Computed values

| Formula | Space group | System | Functional | Remark | Result |
|---|---|---|---|---|---|
| Ca6Sn2Ge | P-62m | at 300 K | r²SCAN | - | a-axis κph within one 100 nm crystallite 1.0 W/(m·K); lattice contribution to the thermal conductivity along b within one grain of size 100 nm 1.0 W/(m·K); intragrain lattice thermal conductivity along c for a grain size of 100 nm 1.2 W/(m·K) |
| hexagonal MoRh | #187 | - | PET-OMAD-S (machine-learned potential) | - | atomic volume 14.3 A^3/atom |
| NaFeN | P21/c | - | r2SCAN with spin–orbit coupling | - | MAE density 0.22 MJ/m³; magnetic anisotropy energy (MAE) 0.059 meV per magnetic atom |
| trigonal Sr3Bi2 | #164 | - | RPA@r2SCAN | doubtful: it includes the strain energy of another functional's geometry | heat of formation -1.06 eV atom⁻¹ |
| monoclinic K3LaP2S8 | #14 | - | r2SCAN+rVV10 | - | conduction-band effective mass at 12° from [10−1] 0.68 m₀; conduction-band effective mass at 10° from [101] 1.6 m₀ |
| tetragonal Hf2Ir2Co2InGa | #115 | Tl at the In position (Tl_In), 1-in-4 replacement | GAM | - | density of states N(E) averaged over approximately EF ± 0.4 eV 0.424 states/eV per atom; DOS spin polarization near EF 38.74 %; total spin magnetic moment of the cell 8.155 μB; highest spin magnetic moment among all atomic sites 1.112 μB |
| triclinic HfZrPb4 | #2 | - | HSE | - | density of states N(E) averaged over approximately EF ± 0.4 eV 0.340 states/eV per atom; ZrPb2–HfPb2 mixing energy (Cmcm endmembers as reference) -0.217 meV per atom |
| rhombohedral BaSrAuAl | #160 | - | r2SCAN+rVV10 | - | 400–700 nm absorption cross section per volume of a sphere in water in the small-particle limit 53 μm²/μm³; 700–1350 nm absorption cross section per volume of a sphere in water in the small-particle limit 7.3 μm²/μm³ |